InSe on PbBi2Te4
functional: r2SCAN+rVV10
Eb: 12.46 meV Å⁻²
interface spacing: 3.565 Å

WSSe on ZrS2
functional: r2SCAN+rVV10
Eb: 15.9 meV Å⁻²
interface spacing: 3.42 Å
interface dipole: -0.122 eV

vertical ZrSe3/InSe heterostructure of monolayers
functional: r2SCAN+rVV10
Eb: 13.93 meV Å⁻²
interface spacing: 3.513 Å
interface dipole: -0.013 eV

vertical HfSe2/MoxW1−xTe2 (x = 0.5) heterostructure of monolayers
functional: r2SCAN+rVV10
Eb: 15.52 meV Å⁻²
interface spacing: 3.655 Å
interface dipole: 0.131 eV

PtTeS on HfS2
functional: r2SCAN+rVV10
Eb: 14.52 meV Å⁻²
interface spacing: 3.264 Å
interface dipole: 0.062 eV

vertical GaGeTe/MoSi2N4 heterostructure of monolayers
functional: r2SCAN+rVV10
Eb: 16.58 meV Å⁻²
interface spacing: 3.611 Å
interface dipole: 0.04 eV

vertical MoSSe/MoSeTe heterostructure of monolayers
functional: r2SCAN+rVV10
Eb: 17.57 meV Å⁻²
interface spacing: 3.773 Å
interface dipole: 0.072 eV

WS2 on Mo0.25W0.75Te2
functional: r2SCAN+rVV10
Eb: 17.59 meV Å⁻²
interface spacing: 3.657 Å
interface dipole: 0.059 eV

vertical MoTeSe/MoSe2 heterostructure of monolayers
functional: r2SCAN+rVV10
Eb: 17.36 meV Å⁻²
interface spacing: 3.521 Å
interface dipole: 0.034 eV

vertical MoTeS/MoxW1−xS2 (x = 0.75) heterostructure of monolayers
functional: r2SCAN+rVV10
Eb: 17.89 meV Å⁻²
interface spacing: 3.353 Å
interface dipole: 0.058 eV

vertical WTe2/SnSe heterostructure of monolayers
functional: r2SCAN+rVV10
Eb: 20.8 meV Å⁻²
interface spacing: 3.54 Å
interface dipole: -0.0758 eV

vertical MoxW1−xS2 (x = 0.25)/WS2 heterostructure of monolayers
functional: r2SCAN+rVV10
Eb: 17.97 meV Å⁻²
interface spacing: 3.413 Å
interface dipole: 0.014 eV